Compound	Symmetry	Theory	Result
CuAs2Se	P3m1	r2SCAN+rVV10	resistivity × MFP, worst axis 30.1 ×10⁻¹⁶ Ω m²
Sc3PtGa3	C2/m, #12	r²SCAN	density of states at the Fermi level with spin-orbit coupling 0.48 per eV per atom